With Stillinger-Weber (force field), we obtain for Cd5Zn2Se7 [R3m, #160] (remark: without LO-TO splitting) a maximum zone-center phonon frequency (no LO-TO splitting) of 312 cm-1. Calculations on CdRhNiSn [F-43m, #216] with MACE-MPA-0 (machine-learned potential) (remark: without LO-TO splitting) yield a maximum zone-center phonon frequency (no LO-TO splitting) of 155 cm-1. With HSE06, we obtain for LaCdSi [P63/mmc, #194] (remark: without LO-TO splitting) a maximum zone-center phonon frequency (no LO-TO splitting) of 306 cm-1. With r2SCAN, we obtain for Ti2Rh [I4/mmm, #139] (biaxial ε_∥ = -2.4%, (001) plane) (remark: without LO-TO splitting) a maximum zone-center phonon frequency (no LO-TO splitting) of 353 cm-1. Calculations on Bi2S2Se [R-3m, #166] with PET-OMat-S+D3(BJ) (machine-learned potential) (remark: without LO-TO splitting) yield a maximum zone-center phonon frequency (no LO-TO splitting) of 258 cm-1. Calculations on SrCaAuBi [F-43m, #216] with PBEsol (remark: without LO-TO splitting) yield a maximum zone-center phonon frequency (no LO-TO splitting) of 148 cm-1. Calculations on SrHOI [P63mc, #186] (under 1.5 GPa pressure) with r2SCAN (remark: without LO-TO splitting) yield a maximum zone-center phonon frequency (no LO-TO splitting) of 3720 cm-1. With r2SCAN, we obtain for Cu2MnGeSe4 [Pmn21] (remark: without LO-TO splitting) a maximum zone-center phonon frequency (no LO-TO splitting) of 266 cm-1.